Crystal & Space group & Functional & Remark & Result \\
\hline
F16 Ge1 Si1 Th2 & Pm, monoclinic & r2SCAN+rVV10 & - & unit cell volume 290.2 Å³; number of atoms in the cell 20 \\
Nb1 Si4 Ti2 V1 & Pmmm, orthorhombic & DFT (PBEsol) & - & unit cell volume 112.8 Å³; number of atoms in the cell 8 \\
C1 Sn2 Te6 & C222, orthorhombic & DFT (r2SCAN) & - & unit cell volume 788.0 Å³; number of atoms in the cell 18 \\
C1 O1 Sc6 Zn2 & Fm$\bar{3}$m, cubic & hybrid DFT (HSE06) & - & unit cell volume (Z = 4) 694.4 Å³ \\
TlAt & Cmcm & HSE06+D3 & - & unit cell volume 307.9 Å³; number of formula units Z 4; volume per atom 38.49 Å³ \\
L12 Au$_3$Ni & - & EAM (force field) & - & unit cell volume 62.37 Å³; number of atoms in the cell 4 \\
Au1 La2 Pt1 & R3m, rhombohedral & WC & - & unit cell volume (hexagonal axes) 332.9 Å³; number of formula units Z 3 \\
Pu2Rh2In & P4/mbm & PET-OMat-S (machine-learned potential) & - & unit cell volume 210.7 Å³; number of atoms in the cell 10; volume per atom 21.07 Å³ \\
Cs1 S2 Y1 & P6$_3$/mmc, hexagonal & MS-B86bl & - & unit cell volume 240.2 Å³; number of atoms in the cell 8 \\
thortveitite-type indium pyrosilicate & - & PET-MAD-S 1.6 (machine-learned potential) & - & unit cell volume 263.7 Å³; number of formula units Z 2 \\
sanmartinite (zinc tungsten oxide) & - & rVV10 & - & unit cell volume 137.0 Å³; number of formula units Z 2 \\
Cd2 S1 Te1 & P3m1, trigonal & PET-OMat-S+D3(BJ) (machine-learned potential) & - & unit cell volume 119.0 Å³; number of atoms in the cell 4 \\
InAlN2 & I-42d & DFT (PBEsol) & - & unit cell volume 203.5 Å³; number of atoms in the cell 16; volume per atom 12.72 Å³ \\
MnWB4 & Immm & DFT (LDA) & doubtful & unit cell volume 96.48 Å³; number of atoms in the cell 12 \\
Ru1 Zr3 & Immm, orthorhombic & DFT (r2SCAN) & - & unit cell volume (Z = 2) 160.8 Å³ \\
Hg5 Se4 Te1 & P3m1, trigonal & DFT (PBEsol) & - & unit cell volume 602.6 Å³; number of formula units Z 2 \\
Ce2SbO2 & P-3m1 & DFT (r2SCAN) & - & unit cell volume 104.8 Å³; number of atoms in the cell 5 \\
Al3 Ga1 In1 N6 Sc1 & Cm, monoclinic & DFT (PBEsol) & - & unit cell volume 286.6 Å³; number of atoms in the cell 24 \\
Al1 B1 N2 & P$\bar{4}$m2, tetragonal & rVV10 & - & unit cell volume (8 atoms) 65.85 Å³ \\
Cu1 H2 Pd1 & P$\bar{4}$m2, tetragonal & DFT (r2SCAN) & - & unit cell volume 34.36 Å³; number of formula units Z 1 \\
Cu1 O2 Rb1 & C2/c, monoclinic & DFT (PBEsol) & - & unit cell volume (16 atoms) 311.2 Å³ \\
Al1 Ga3 La4 & Pmm2, orthorhombic & DFT (PBEsol) & - & unit cell volume (8 atoms) 214.6 Å³ \\
KRbMg2Bi2 & P4mm & DFT (LDA) & - & unit cell volume 195.8 Å³; number of formula units Z 1; volume per atom 32.63 Å³ \\
Y4N2S3 & C2/m & DFT (PBE) & - & unit cell volume 384.3 Å³; number of atoms in the cell 18; volume per atom 21.35 Å³ \\
Mg1 P2 Sr1 Zn1 & P3m1, trigonal & r2SCAN+rVV10 & - & unit cell volume 107.8 Å³; number of formula units Z 1 \\
TiIrAl4 & Cmmm & HISS+SOC & - & unit cell volume 217.2 Å³; number of formula units Z 2 \\
Al2 Si1 Te1 & I$\bar{4}$2d, tetragonal & WC & - & unit cell volume (16 atoms) 419.1 Å³ \\
As3 In4 Sb1 & I$\bar{4}$2m, tetragonal & GFN1-xTB (tight binding) & - & unit cell volume (16 atoms) 474.6 Å³; volume per atom 29.66 Å³ \\
rocksalt strontium monosulfide & Fm$\bar{3}$m, cubic & DFT (r2SCAN) & - & unit cell volume (Z = 4) 220.7 Å³ \\
Hf2 Sc1 Zr2 & C2/m, monoclinic & PET-OMAD-S (machine-learned potential) & - & unit cell volume (10 atoms) 219.4 Å³ \\
BeZnCdTe3 & Cc & hybrid DFT (HSE06) & - & unit cell volume 680.0 Å³; number of atoms in the cell 24 \\
Ag1 Au4 Cu1 Sn6 & P3m1, trigonal & DFT (PBEsol) & - & unit cell volume (Z = 1) 261.3 Å³ \\